First-principles data

- monoclinic In7ScO12 [#15]: r2SCAN net moment 0.00 μB/formula unit
- tetragonal NbVSr2O6 [#123]: PBE+U (remark: another spin order may be lower) net moment 2.00 μB/formula unit